Task: estimate the PBEsol+D3(BJ) result for ordered LiAl0.5Ga0.5I4 (C2, no. 5) (remark: doubtful: it includes the strain energy of another functional's geometry).
Answer: ΔH_mix relative to LiGaI4 (I-4) and LiAlI4 (I-4) 0.070 meV atom⁻¹